Computed values

Ta3RuN4 (space group #187) by PBEsol+DMFT => γ 14.424 mJ/(mol K²)
Rh3IrZn (space group #12) by r²SCAN => convex hull distance ΔE_hull 80 meV/atom, cohesive energy 5.09 eV/atom, electronic density of states at the Fermi level N(E_F) 0.98 per eV per atom, unrenormalised electronic heat capacity coefficient 11.55 mJ/(mol K²), mass density 13.64 g cm⁻³, E_form (SOC) -0.115 eV/atom
arsenopyrite (iron arsenic sulfide) (FeAsS) by r²SCAN => isochoric molar heat capacity at 50 K 5.7 J/(mol K), isochoric molar heat capacity at 100 K 25.5 J/(mol K), isochoric molar heat capacity at 200 K 53.1 J/(mol K), isochoric molar heat capacity at 298 K 63.6 J/(mol K), isochoric molar heat capacity at 600 K 71.7 J/(mol K), isochoric molar heat capacity at 1000 K 73.8 J/(mol K); vs experimental value: heat capacity = 68.44 J/(mol K) (arsenopyrite, 298 K)
BiZnO3 (space group #146) by r²SCAN => phonon contribution to the entropy (T = 50 K) 12.5 J/(mol K), phonon contribution to the entropy (T = 100 K) 38.5 J/(mol K), phonon contribution to the entropy (T = 200 K) 88.0 J/(mol K), phonon contribution to the entropy (T = 298 K) 127.0 J/(mol K), phonon contribution to the entropy (T = 600 K) 206.0 J/(mol K), phonon contribution to the entropy (T = 1000 K) 268.0 J/(mol K)
Ni8Ir (space group #139) by r²SCAN => convex hull distance ΔE_hull 10 meV/atom, cohesive energy 4.92 eV/atom, electronic density of states at the Fermi level N(E_F) 1.01 per eV per atom, unrenormalised electronic heat capacity coefficient 21.51 mJ/(mol K²), mass density 11.06 g cm⁻³, E_form (SOC) 0.003 eV/atom
HfPtIn (space group P-62m) by r²SCAN => convex hull distance ΔE_hull 15 meV/atom, cohesive energy 5.66 eV/atom, electronic density of states at the Fermi level N(E_F) 0.21 per eV per atom, unrenormalised electronic heat capacity coefficient 1.50 mJ/(mol K²), mass density 14.08 g cm⁻³, E_form (SOC) -0.849 eV/atom
AgNi5Se8 (space group #216) by r²SCAN => convex hull distance ΔE_hull 32 meV/atom, cohesive energy 3.61 eV/atom, electronic density of states at the Fermi level N(E_F) 0.52 per eV per atom, unrenormalised electronic heat capacity coefficient 17.1 mJ/(mol K²), mass density 6.52 g cm⁻³
Mg14InSn (space group #123) by r²SCAN => convex hull distance ΔE_hull 29 meV/atom, cohesive energy 1.90 eV/atom, electronic density of states at the Fermi level N(E_F) 0.34 per eV per atom, unrenormalised electronic heat capacity coefficient 13.0 mJ/(mol K²), mass density 2.65 g cm⁻³, E_form (SOC) -0.048 eV/atom
CaMg4Ag2 (space group P42/mnm) by r²SCAN => convex hull distance ΔE_hull 8 meV/atom, cohesive energy 2.28 eV/atom, electronic density of states at the Fermi level N(E_F) 0.39 per eV per atom, unrenormalised electronic heat capacity coefficient 6.44 mJ/(mol K²), mass density 3.69 g cm⁻³
Ba5Sr4Ca3 (space group #2) by r²SCAN => convex hull distance ΔE_hull 20 meV/atom, cohesive energy 1.96 eV/atom, electronic density of states at the Fermi level N(E_F) 0.66 per eV per atom, unrenormalised electronic heat capacity coefficient 18.7 mJ/(mol K²), mass density 2.79 g cm⁻³
MgO (space group P63mc) by r²SCAN => phonon contribution to the entropy (T = 50 K) 0.8 J/(mol K), phonon contribution to the entropy (T = 100 K) 4.4 J/(mol K), phonon contribution to the entropy (T = 200 K) 16.6 J/(mol K), phonon contribution to the entropy (T = 298 K) 29.0 J/(mol K), phonon contribution to the entropy (T = 600 K) 58.0 J/(mol K), phonon contribution to the entropy (T = 1000 K) 82.2 J/(mol K); vs experimental value: MgO (Fm-3m): standard entropy = 6.4 cal/(mol K) (298 K, low-temperature heat capacity)
MgAg9Zn2 (space group #123) by r²SCAN => convex hull distance ΔE_hull 12 meV/atom, cohesive energy 2.59 eV/atom, electronic density of states at the Fermi level N(E_F) 0.28 per eV per atom, unrenormalised electronic heat capacity coefficient 7.9 mJ/(mol K²), mass density 9.26 g cm⁻³